formula	space group	case	functional	force from third-order IFCs as % of that from second-order IFCs at classical thermal displacements	percentage contribution of four-phonon processes to the scattering of heat-carrying phonons	100 × κC/(κP + κC)
ScSi4B18C	C2/m	at 300 K	r²SCAN	13	9	4